At the r2SCAN level, monoclinic Cu2MgSe2 (P21) shows a shortest Cu–Se distance of 2.36 angstrom and a shortest Mg–Se distance of 2.55 angstrom. At the r2SCAN+rVV10 level, triclinic C13H15N2O5PS (P-1) shows a shortest H–N distance of 1.02 angstrom, a shortest C–H distance of 1.08 angstrom, a shortest C–O distance of 1.23 angstrom, a dNN(C–C) of 1.36 angstrom, a dNN(N–N) of 1.38 angstrom and a shortest P–O distance of 1.59 angstrom. According to r2SCAN, rhombohedral Ta5Ga2C3 (R-3m) has a shortest Ta–C distance of 2.17 angstrom and a shortest Ta–Ga distance of 2.81 angstrom. According to r2SCAN, cubic Cu2HfGa (Fm-3m) has a shortest Cu–Ga distance of 2.66 angstrom and a shortest Cu–Hf distance of 2.66 angstrom. At the r2SCAN+rVV10 level, NiGeSe3 (C2/m) shows a shortest Ni–Se distance of 2.32 angstrom and a shortest Ge–Se distance of 2.35 angstrom. According to r2SCAN, orthorhombic Pd3PtBi2 (Immm) has a dNN(Pd–Pd) of 2.79 angstrom, a shortest Pd–Pt distance of 2.82 angstrom and a shortest Pd–Bi distance of 2.83 angstrom. According to r2SCAN, BaZnP2 (I4/mmm) has a shortest Zn–P distance of 2.45 angstrom, a dNN(P–P) of 2.80 angstrom and a shortest Ba–P distance of 3.25 angstrom. According to r2SCAN+U+rVV10, triclinic TiOSCl6 (P-1) has a shortest O–S distance of 1.47 angstrom, a shortest S–Cl distance of 2.05 angstrom and a shortest Ti–Cl distance of 2.20 angstrom. According to r2SCAN, monoclinic Ca3PdAl3 (C2/m) has a shortest Pd–Al distance of 2.48 angstrom, a dNN(Al–Al) of 2.73 angstrom, a shortest Ca–Pd distance of 3.14 angstrom and a shortest Ca–Al distance of 3.18 angstrom. According to r2SCAN, orthorhombic LaZr2F11 (Ibam) has a shortest Zr–F distance of 2.03 angstrom and a shortest La–F distance of 2.42 angstrom. According to r2SCAN, YMg2Ge (P4/mmm) has a dNN(Mg–Mg) of 3.05 angstrom and a shortest Y–Ge distance of 3.05 angstrom. According to r2SCAN, orthorhombic V3C (Cmcm) has a shortest V–C distance of 2.13 angstrom. According to r2SCAN, orthorhombic Ag2Au3Sn (Cmmm) has a shortest Ag–Au distance of 2.87 angstrom and a shortest Au–Sn distance of 2.93 angstrom. According to r2SCAN+U, monoclinic CsCrAs2O7 (P21/c) has a shortest As–O distance of 1.64 angstrom, a shortest Cr–O distance of 1.95 angstrom and a shortest Cs–O distance of 2.96 angstrom. According to r2SCAN, orthorhombic Ta5MnRu6 (Immm) has a shortest Ta–Ru distance of 2.68 angstrom and a shortest Mn–Ru distance of 2.72 angstrom. According to r2SCAN, orthorhombic Rh2GeAs (Pmc21) has a shortest Rh–As distance of 2.44 angstrom and a shortest Rh–Ge distance of 2.45 angstrom. According to r2SCAN+U, triclinic FeV5O12 (P1) has a shortest V–O distance of 1.64 angstrom and a shortest Fe–O distance of 2.02 angstrom. At the r2SCAN level, tetragonal Mn3Au4 (I4/mmm) shows a shortest Mn–Au distance of 2.71 angstrom. At the r2SCAN+rVV10 level, rhombohedral Na4PuSb3Te8 (R-3m) shows a shortest Sb–Te distance of 3.09 angstrom, a shortest Pu–Te distance of 3.13 angstrom and a shortest Na–Te distance of 3.19 angstrom. According to r2SCAN+rVV10, trigonal LaZnSb (P3m1) has a shortest Zn–Sb distance of 2.70 angstrom and a shortest La–Zn distance of 3.03 angstrom. According to r2SCAN, monoclinic Li2CoCrS4 (C2/m) has a shortest Co–S distance of 2.31 angstrom, a shortest Cr–S distance of 2.39 angstrom and a shortest Li–S distance of 2.50 angstrom. At the r2SCAN level, cubic MnNi4Pd (F-43m) shows a dNN(Ni–Ni) of 2.33 angstrom, a shortest Mn–Ni distance of 2.74 angstrom and a shortest Ni–Pd distance of 2.74 angstrom. According to r2SCAN, tetragonal Ag6SiO4(SO4) (I41/amd) has a shortest S–O distance of 1.48 angstrom, a shortest Si–O distance of 1.64 angstrom and a shortest Ag–O distance of 2.19 angstrom. At the r2SCAN+U+rVV10 level, K3Mn2Cl7 (I4/mmm) shows a shortest Mn–Cl distance of 2.47 angstrom and a shortest K–Cl distance of 3.06 angstrom.